Calculated properties

[r2SCAN meta-GGA] Al2CaLi2MgN4 in P2_1: shear modulus = 88 GPa, Young's modulus E = 209 GPa
[HSE06 hybrid DFT] diholmium trisulfide in R-3c: V/N = 25 Å3/atom
[r2SCAN meta-GGA] LaRhTeO6 in P-31c, at 600 K: 50% quantile of the κL-weighted phonon frequency distribution = 74 1/cm, 90% quantile of the κL-weighted phonon frequency distribution = 277 1/cm
[PET-OMAD-S (machine-learned potential)] Ba3Sr5Sn16 in Pm: G_Hill = 12.91 GPa, aggregate Young's modulus Y (VRH) = 33.17 GPa, maximum zone-centre vibrational frequency of the computational cell = 171.3 1/cm, ΔE_mix vs. Pnma BaSn2 and Pnma SrSn2 = 14.99 meV per atom, Poisson's ratio νH in the Hill approximation = 0.285, isotropic aggregate VP = 2.687 km s⁻¹
[r2SCAN meta-GGA] Pd3PtSi4Sr2 in P-4m2: Sr-4d N(EF) per eV per Sr atom = 0.42, Pd-4d N(EF) per eV per Pd atom = 0.23, Pt-5d N(EF) per eV per Pt atom = 0.42, Si-3p N(EF) per eV per Si atom = 0.46
[r2SCAN+rVV10] Pnma CaSc2O4(101) on Pmc21 AlGaN2(010) [wurtzite (10-10)]: minimum atom–atom distance between film and substrate = 1.90 Å, interfacial dipole = -1.55 eV
[r2SCAN+rVV10] AlN(11−20) covered by Os(0001) (remark: this method failed its lab check): work of separation = 2.27 J m⁻², W_adh (upper limit 2 × metal surface energy) = 2.27 J m⁻², contact angle = 112 deg
[r2SCAN+rVV10] fcc Ag(100)/tetragonal SnO2(110) interface: minimum atom–atom distance between film and substrate = 2.15 Å, interfacial dipole = -1.73 eV
[r2SCAN+U+rVV10] SnV3Cl8 in R-3m: magnetic moment per atom = 0.0 Bohr magnetons per atom
[r2SCAN meta-GGA] Au3Sb2Zn in I4/mmm: electronic density of states at the Fermi level N(EF) = 0.41 per eV per atom
[r2SCAN+rVV10] P2SbSn4 in R-3m: interband contribution to ε2 at 3 eV = 11, interband contribution to ε2 at 5 eV = 5.1
[r2SCAN+rVV10] P6/mmm SrPd5(10-10) on I4mm BaSrTi2O6(110) [perovskite (100)]: minimum atom–atom distance between film and substrate = 2.20 Å, interfacial dipole = -0.94 eV
[r2SCAN+rVV10] Br3ClPu in Imma: avg. Bader vol. (Pu) = 19.2 Å^3, avg. Bader vol. (Br) = 38.1 Å^3, avg. Bader vol. (Cl) = 31.7 Å^3
[HSE06 hybrid DFT] amorphous Si0.94Ti0.06O1.217N0.522 (remark: a learned potential made the glass): theoretical energy gap including band tails = 3.461 eV
[r2SCAN meta-GGA] ordered K0.5Rb0.5NaCdTe2 in C222: ΔEf = -1.0 eV per atom
[r2SCAN with HSE06 band edges] B5Lu3O12 in Pmna, H_i defect, under the most favorable growth conditions for the defect: formation energy E_f of the defect with charge +1 for a Fermi level at the top of the valence band = -2.42 eV, formation energy E_f of the defect with charge -1 for a Fermi level at the top of the valence band = 7.62 eV
[DFT (PBEsol)] NbPd2, slab cut parallel to the (110) plane, thickness: approx. 9 Å: work function φ = 4.8 eV
[r2SCAN meta-GGA] olivine-type LiO4ScSi, T = 300 K: lattice thermal conductivity along the a axis = 4.0 W m⁻¹ K⁻¹, lattice thermal conductivity κl in the b direction = 5.5 W m⁻¹ K⁻¹, LTC along the c-axis = 5.0 W m⁻¹ K⁻¹
[r2SCAN meta-GGA] Cu2InLa in Pmma: La-5d N(EF) per eV per La atom = 1.25, La-4f N(EF) per eV per La atom = 0.096, Cu-3d N(EF) per eV per Cu atom = 0.16, In-5s N(EF) per eV per In atom = 0.059, In-5p N(EF) per eV per In atom = 0.76
[r2SCAN with HSE06 band edges] Sr2Bi2O2Se3 in C2/m, Sn on Bi's site (remark: further charges may be stable): transition level (1+/1-) above Ev = 0.48 eV, transition level (1+/1-) below Ec = 1.21 eV
[DFT (PBEsol)] Ti2Pt2GeSi in R3m: compression modulus = 174 GPa
[r2SCAN meta-GGA] Ca2Pd2Cd in C2/c: ΔEf = -0.7 eV per atom
[HSE06+SOC] lithium monosilicide in I4_1/a, free carriers (electrons): Seebeck coefficient at 900 K and a carrier concentration of 1e+18 cm⁻³ = -45 uV/K, Seebeck coefficient at 900 K and a carrier concentration of 1e+19 cm⁻³ = -109 uV/K, Seebeck coefficient at 900 K and a carrier concentration of 1e+20 cm⁻³ = -245 uV/K, Seebeck coefficient at 900 K and a carrier concentration of 1e+21 cm⁻³ = -113 uV/K
[r2SCAN+rVV10] CaGaSb in Cmcm: mean net atomic charge of Ca from Bader analysis = 1.40 e, mean net atomic charge of Ga from Bader analysis = -0.02 e, mean net atomic charge of Sb from Bader analysis = -1.38 e